Computed values

At the rSCAN level, γ′-Ni3Al in Pm-3m shows a total spin moment of 0.85 μB per formula unit.
At the r2SCAN level, tetragonal CuIn$_{3}$P$_{2}$S$_{2}$ in P$\bar{4}$m2 shows a magnetic moment per formula unit of 0.00 μB.
At the HSE06 level, half-Heusler DyPtBi (remark: other calculations of this phase find no net moment) shows a total magnetic moment per formula unit of 5.00 μB.
According to r2SCAN, orthorhombic ScTi$_{3}$N in Pmn2$_{1}$ has a net moment m per formula unit of 0.00 Bohr magnetons.